{"compound": "HfZr4In", "space_group": "P4/mmm", "method": "r²SCAN", "conventional cell volume [Å³]": 137.1, "number of atoms in the cell": 6}